DFT results

formula  symmetry  case  functional  result
ordered PbSe0.5Te0.5  #31  (100) surface plane, 9.1 Å thick  HSE06  surface electron affinity 3.59 eV
AlCr2VS6  #146  -  r²SCAN  nearest neighbours (Al–S) 2.38 Å; nearest neighbours (Cr–S) 2.39 Å; nearest neighbours (V–S) 2.42 Å
BeCN2  I-4m2  Si on N's site  HSE06  transition level above valence band (+3/+2) 0.55 eV; transition level below conduction band (+3/+2) 4.45 eV; transition level above valence band (+2/+1) 0.87 eV; transition level below conduction band (+2/+1) 4.13 eV
Ta2Nb10SnC4P7  #187  -  r²SCAN  volume 14.7 Å³ per atom